Calculated properties

Task: estimate the HSE06 result for Cd3HgS2Se2 in Pmm2, #25.
Answer: unit cell volume 218.5 Å³ and number of atoms in the cell 8

Q: What does PBE give for calcium titanate (CaTiO3) in Amm2, #38?
A: The unit cell volume (Z = 2) is 120.0 Å³ and the volume per atom is 12.00 Å³.

Task: estimate the r2SCAN+D4 result for WTeS in R3m.
Answer: unit cell volume (hexagonal axes, 9 atoms) 193.4 Å³

Q: What does PBEsol give for Ge2Sn in C2/m, #12?
A: The cell volume (Z = 8) is 638.1 Å³ and the volume per atom is 26.59 Å³.

Q: What does WC give for Ba2NiSi3 in Pmm2, #25?
A: The volume of the conventional unit cell is 144.0 Å³ and the number of atoms in the cell is 6.

Task: estimate the SG4 result for AlCu7 in Fm-3m, #225.
Answer: volume of the unit cell (Z = 4) 375.2 Å³ and volume per atom 11.72 Å³

Q: What does r2SCAN give for NOsTc2 in P-6m2, #187?
A: The unit cell volume is 47.32 Å³ and the number of atoms in the cell is 4.

Task: estimate the rigid-ion Morse (force field) result for cobalt orthogermanate (Co2GeO4) in Fd-3m, #227.
Answer: cell volume V (Z = 8) 581.5 Å³

Task: estimate the PBE+D3(BJ) result for InGaTe2 in P3m1.
Answer: conventional cell volume 518.0 Å³ and number of formula units Z 4

Q: What does r2SCAN give for C2Si5Sn in Cm, #8?
A: The volume of the conventional unit cell is 243.5 Å³ and the number of formula units Z is 2.

Q: What does r2SCAN give for Sc2Mn3Sn in C2/m?
A: The conventional cell volume is 222.4 Å³, the number of formula units Z is 2 and the volume per atom is 18.53 Å³.

Task: estimate the vdW-DF2 result for Cu2Rb2S4Ti in P4_2/mcm, #132.
Answer: unit cell volume 452.2 Å³ and number of formula units Z 2